Simulation summary

ZrPtCu4 in F-43m; r2SCAN; real permittivity ε′ at 633 nm 19; ε″(633 nm) 15